{"compound": "Ag2FeSnSe4", "space_group": "#31", "method": "r2SCAN+rVV10", "elastic constant (C11) [GPa]": 74.7, "elastic constant (C12) [GPa]": 40.8, "elastic constant (C13) [GPa]": 37.0, "elastic constant (C22) [GPa]": 70.3, "elastic constant (C23) [GPa]": 45.0, "elastic constant (C33) [GPa]": 91.1}
{"compound": "FeIn2TeSe3", "space_group": "#1", "system": "at 300 K", "method": "r2SCAN+rVV10", "lattice thermal conductivity [W/(m K)]": 3.2, "isotopically pure lattice thermal conductivity [W/(m K)]": 3.2, "lattice thermal conductivity in 100 nm grains [W/(m K)]": 1.9, "lattice thermal diffusivity [mm²/s]": 2.3, "isochoric heat capacity [MJ/(m³ K)]": 1.39, "heat capacity weighted anharmonic linewidth percent of frequency": 1.2}
{"compound": "Ag2CdGeTe3Se", "space_group": "Cm", "method": "r2SCAN+rVV10", "electron density of states mass [m_e]": 0.084, "effective density of conduction states at 300 K [per cm³]": 6.1e+17, "distance to the next conduction band [eV]": 1.55, "hole mass [m_e]": 0.44, "hole density of states mass [m_e]": 0.96, "effective density of valence states at 300 K [per cm³]": 2.3e+19}
{"compound": "1T-ZrSe2", "system": "arsenic substituting for selenium, in the growth that favours it most", "method": "r2SCAN+rVV10 with HSE06 band edges", "formation energy with Fermi level at valence band top (charge +3) [eV]": 1.51, "formation energy with Fermi level at valence band top (charge +2) [eV]": 1.54, "formation energy with Fermi level at valence band top (charge -1) [eV]": 1.71}
{"compound": "Pt5Zn", "space_group": "#12", "method": "r2SCAN", "states at the Fermi level [per eV per atom]": 0.94}
{"compound": "TmIn3(111)/Th3N4(0001) interface", "method": "r2SCAN+rVV10", "shortest distance across [Å]": 2.17, "interface dipole [eV]": 0.73}
{"compound": "BaScIn", "space_group": "#129", "method": "r2SCAN", "colour CIELAB (L*)": 73, "colour CIELAB (a*)": -1, "colour CIELAB (b*)": 1, "colour CIELAB (C*)": 1}
{"compound": "Y5P4S", "space_group": "#87", "method": "r2SCAN", "mean Bader charge (Y) [e]": 1.85, "mean Bader charge (P) [e]": -1.93, "mean Bader charge (S) [e]": -1.53}
{"compound": "CsRbV2N4", "space_group": "#216", "system": "-2% uniaxial strain along [110]", "method": "HSE06", "computed smallest direct gap [eV]": 1.273, "energy relative to the unstrained cell [meV/atom]": 2.936, "uniaxial stress, positive in tension [GPa]": -2.676}
{"compound": "Y2Pd2Zn3", "space_group": "#12", "method": "r2SCAN", "bulk modulus [GPa]": 95}
{"compound": "Sr2MgBiSb", "space_group": "#36", "method": "r2SCAN+rVV10 and r2SCAN", "largest shear thickness coupling k2 [%]": 16.2, "largest clamped film e31f [C/m²]": 0.96, "largest harvesting figure [GPa]": 5.9}
{"compound": "Zn4S2SeTe", "space_group": "#6", "method": "Stillinger-Weber (force field)", "lowest optical phonon at the zone centre (negative if imaginary) [cm⁻¹]": 76.65}
{"compound": "SnGe2SeTe2", "space_group": "Cm", "system": "+0.75% uniaxial strain along [010]", "method": "LDA", "volume [Å³/atom]": 26}
{"compound": "Sc4TiPt5", "space_group": "P4/mmm", "method": "r2SCAN", "formation energy [eV/atom]": -1.2}
{"compound": "Sr2MgPd4In3", "space_group": "#115", "method": "r2SCAN", "resistivity times mean free path along worst axis [×10⁻¹⁶ Ω m²]": 23.6}
{"compound": "BaIr2Zn2", "space_group": "#139", "method": "r2SCAN", "permittivity at 633 nm (ε1)": 5.8, "permittivity at 633 nm (ε2)": 31}
{"compound": "CaYb(CN2)I2", "space_group": "#8", "method": "r2SCAN+rVV10", "electrons per atom (filled shells, N 2p)": 4.0, "band centre from the valence band top (filled shells, N 2p) [eV]": -6.62, "electrons per atom (filled shells, I 5p)": 5.5, "band centre from the valence band top (filled shells, I 5p) [eV]": -4.47}
{"compound": "AgGe2As3(110) surface", "space_group": "#9", "system": "terminated by Ag over As and Ge", "method": "r2SCAN", "work function [eV]": 4.9}
{"compound": "Ag2InAl2", "space_group": "#127", "method": "r2SCAN", "plasma frequency [eV]": 6.32, "rms Fermi velocity [×10⁵ m/s]": 9.97, "resistivity times mean free path [×10⁻¹⁶ Ω m²]": 13.0, "lowest plasma frequency [eV]": 6.24, "highest plasma frequency [eV]": 6.35, "resistivity times mean free path along best axis [×10⁻¹⁶ Ω m²]": 12.1}
{"compound": "La4N2Te2Se", "space_group": "C2/m", "method": "r2SCAN and r2SCAN+rVV10", "highest polar longitudinal frequency [cm-1]": 569}
{"compound": "Y5Sc4Pt4", "space_group": "#87", "method": "r2SCAN", "shear modulus [GPa]": 21.3, "Young's modulus [GPa]": 58.9, "Poisson ratio": 0.38, "density [g/cm³]": 7.71, "hydrostatic bulk modulus [GPa]": 83.7, "universal anisotropy index": 0.14}
{"compound": "VO3", "space_group": "C2/m", "system": "N substituting for O (site 4 of 6), 1 in 24", "method": "HSE06+D3(BJ)", "computed gap between filled and empty levels [eV]": 0.853, "net spin moment of the cell [μB]": 5, "largest spin moment on one atom [μB]": 0.655}
{"compound": "Mg2In6Sn", "space_group": "#2", "method": "r2SCAN+rVV10", "shear modulus [GPa]": 8, "Young's modulus [GPa]": 23}
{"compound": "Hf7Co2Bi2", "space_group": "#44", "method": "r2SCAN", "interband ε2 (0.5 eV)": 42, "interband ε2 (0.75 eV)": 31, "interband ε2 (1 eV)": 31, "interband ε2 (1.25 eV)": 23, "interband ε2 (1.5 eV)": 21, "interband ε2 (2 eV)": 17}
{"compound": "CoPd3Te8", "space_group": "#12", "method": "r2SCAN+rVV10", "plasma frequency [eV]": 3.49, "rms Fermi velocity [×10⁵ m/s]": 5.80, "resistivity times mean free path [×10⁻¹⁶ Ω m²]": 26.3, "lowest plasma frequency [eV]": 2.87, "highest plasma frequency [eV]": 3.98, "resistivity times mean free path along best axis [×10⁻¹⁶ Ω m²]": 21.8}
{"compound": "amorphous Al2O3", "system": "H on O's site, mean over sites", "method": "HSE06", "remark": "this method failed its lab check; a learned potential made the glass", "transition level above valence band (+1/0) [eV]": 5.27, "transition level below conduction band (+1/0) [eV]": 0.19, "transition level above valence band (0/-1) [eV]": 4.38, "transition level below conduction band (0/-1) [eV]": 1.09, "transition level above valence band (+1/-1) [eV]": 4.82, "transition level below conduction band (+1/-1) [eV]": 0.64}
{"compound": "LaNiSb", "space_group": "#216", "method": "HSE06", "computed band gap [eV]": 0.7}
{"compound": "Rb2CdO2", "space_group": "#60", "method": "r2SCAN shifted to the HSE06 gap", "refractive index at 589 nm (along a)": 1.86, "refractive index at 589 nm (along b)": 1.90, "refractive index at 589 nm (along c)": 1.98}
{"compound": "Hf2IrAl5", "space_group": "#12", "method": "r2SCAN", "formation energy [eV/atom]": -0.4}
{"compound": "Rb4Y3PuSe8", "space_group": "#166", "method": "r2SCAN+rVV10", "effective density of valence states at 300 K [per cm³]": 1.6e+20, "distance to the next valence band of its spin [eV]": 0.00, "distance to the valence top of the other spin [eV]": 0.95}
{"compound": "PtAu2Bi4", "space_group": "#65", "method": "r2SCAN+rVV10", "electrons per atom (filled shells, Pt 5d)": 9.1, "band centre from the Fermi level (filled shells, Pt 5d) [eV]": -3.39, "electrons per atom (filled shells, Au 5d)": 9.6, "band centre from the Fermi level (filled shells, Au 5d) [eV]": -4.78, "electrons per atom (filled shells, Bi 6s)": 1.9, "band centre from the Fermi level (filled shells, Bi 6s) [eV]": -11.03}
{"compound": "KAl5Sb4Te2", "space_group": "#119", "method": "HSE06", "computed least direct gap [eV]": 1.74, "computed band gap with spin-orbit coupling [eV]": 1.54}